Crystal  Space group  Case  Functional  Remark  Result
PdTeSe  P3m1  -  r2SCAN+rVV10  -  volume-normalised absorption cross-section of a small spherical particle in water over 400–700 nm 13 μm²/μm³; volume-normalised absorption cross-section of a small spherical particle in water over 700–1350 nm 3.1 μm²/μm³
(100) ErSF surface  No. 129  terminated by ErSF over ErSF, from the bulk band edges  HSE06  4f levels left out  surface ionisation energy 6.2 eV